DFT results

| formula | space group | system | method | remark | direction-averaged Drude plasma frequency [eV] | ρ0λ averaged over transport directions [10⁻¹⁶ Ω m²] |
|---|---|---|---|---|---|---|
| In2GaAs2Sb | P-3m1 | +3.38% [0001]/[1-100] shear strain | GGA-PBEsol | doubtful: differences from other cells or methods may come from unequal k-meshes, smearings or other settings | 6.138 | 12.87 |